DFT results

At the DFT (LDA) level, zinc-blende InP (F-43m) (-1.5% biaxial strain in the (001) plane) shows an E_strain of 3.396 meV atom⁻¹ and an avg. in-plane stress (+ = tension) of -1.484 GPa.

According to SevenNet-l3i5 (machine-learned potential), stannite Cu2HgSnSe4 (I-42m) (+4.5% uniaxial strain along [001]) has an E_strain of 5.070 meV atom⁻¹ and a σ_uniaxial (tensile > 0) of 1.493 GPa.

According to DFT-PBEsol, AlBP₂ (R3m) (uniaxial [112̄0] strain of +2%) has an E_strain of 3.208 meV atom⁻¹ and a σ_uniaxial (tensile > 0) of 3.300 GPa.

At the DFT-PBEsol level, rutile GeO2 (P42/mnm) (-3.6% biaxial strain in the (001) plane, other dimensions held) shows an E_strain of 41.48 meV atom⁻¹ and an avg. in-plane stress (+ = tension) of -21.51 GPa.